Simulation summary

Task: estimate the the Bethe-Salpeter equation (on r2SCAN's bands) result for monoclinic K4H3(OH) in #8.
Answer: binding energy of the lowest singlet exciton by the Bethe-Salpeter equation 1.326 eV, height of the first bright exciton above the lowest singlet 0.000 meV, total oscillator strength of the first bright exciton 3.22 per nm³, best-polarised oscillator strength of the first bright exciton 9.7 per nm³ and height of the lowest singlet exciton above the lowest triplet 469.3 meV

Q: What does HSE06 give for tetragonal CsK2CuO2 in #84?
A: The calculated band gap is 3.05 eV.

Q: What does r2SCAN give for trigonal In2AlF9 in #150?
A: The net moment is 0.00 μB per atom.

Task: estimate the r2SCAN+rVV10 result for orthorhombic RhOCl in #59 (orbitals: Cl O Rh).
Answer: share of Rh d at the bottom of a free layer's empty states 71 %

Q: What does PBE give for tetragonal Ba2US6 in #137?
A: The net moment is 0.22 μB per atom.

Q: What does r2SCAN give for La3Cu3Sb4 in I-43d?
A: The net moment is 0.00 μB per atom.

Task: estimate the r2SCAN result for orthorhombic K2Ca2CuO2(CO3)2 in #69.
Answer: density 3.14 g/cm³, energy above competing phases 79 meV/atom and cohesive energy 5.23 eV/atom

Q: What does r2SCAN+rVV10 give for tetragonal CsScPd5Te2 in #123?
A: The calculated band gap is 0.00 eV.

Q: What does PBEsol give for monoclinic NaGeAsO5 in #15?
A: The calculated band gap is 1.94 eV.

Task: estimate the r2SCAN result for tetragonal BaPtSi3 in #107.
Answer: resistivity at 300 K of a square wire 8 nm wide in r2SCAN 38.9 μΩ cm

Task: estimate the r2SCAN+rVV10 result for TaSeF3 in Cmc21.
Answer: volume 18.6 Å³ per atom

Task: estimate the CHGNet 0.3.0 (machine-learned potential) result for tetragonal ScAu2 in #139.
Answer: elastic constant C44 8.27 GPa and Poisson's ratio (Hill average) 0.445

Task: estimate the r2SCAN result for orthorhombic YRu2PtSi2 in #74.
Answer: density 9.39 g/cm³, energy above competing phases 19 meV/atom, cohesive energy 6.20 eV/atom and states at Fermi level 0.50 per eV per atom

Task: estimate the r2SCAN result for HgAl(CO3)2 in R-3 (remark: the magnetic order is undecided).
Answer: net moment 0.00 μB per atom

Task: estimate the r2SCAN result for tetragonal SrTiN2 in #129.
Answer: density 4.68 g/cm³, energy above competing phases -134 meV/atom and cohesive energy 5.62 eV/atom

Q: What does SevenNet-l3i5 (machine-learned potential) give for cubic PtCu3 in #221?
A: The lowest optical phonon at the zone centre (negative if imaginary) is 123.7 cm⁻¹.

Q: What does r2SCAN give for tetragonal AgReO4 in #141?
A: The density is 6.26 g/cm³, the energy above competing phases is 44 meV/atom and the cohesive energy is 5.00 eV/atom.
As measured, AgReO4 (I41/a) has a density of 6.933 g/cm³.

Q: What does r2SCAN+rVV10 give for Pt3Bi2 in R-3m?
A: The density is 15.77 g/cm³, the energy above competing phases is 39 meV/atom, the cohesive energy is 4.87 eV/atom and the states at Fermi level is 0.38 per eV per atom.

Task: estimate the HSE06 result for Tl4BaSnTe4 in R-3m.
Answer: calculated band gap 1.07 eV

Q: What does r2SCAN give for Ruddlesden-Popper Sr2SnO4 in I4/mmm?
A: The density is 5.72 g/cm³, the energy above competing phases is 6 meV/atom and the cohesive energy is 5.24 eV/atom.

Task: estimate the r2SCAN result for monoclinic Co2ClF5 in #5.
Answer: largest atomic moment 2.94 μB, magnetisation 0.00 T and lead of parallel spins over the best other order -141 meV per magnetic atom

Q: What does r2SCAN give for tetragonal ScTcH8 in #82 (spin polarization neglected)?
A: The density is 3.02 g/cm³ and the cohesive energy is 3.09 eV/atom.

Q: What does HSE06 give for CH2ClF in P21?
A: The calculated least direct gap is 7.74 eV.

Q: What does HSE06 defect energies in mass-action equilibrium give for CuAlO2 grown in a hydrogen ambient (10^−0.5 bar, 1100 °C, anion share 0.6, Cu share 1) with Mg at a doping level of 10^20.7 cm⁻³ and given a post-growth anneal at 550 °C (remark: hydrogen from H2 or its compound with the anion, whichever gives it the lower chemical potential)?
A: The log10 of the holes per cm³ is 18.37 and the log10 of the compensating charge per cm³ is 14.9.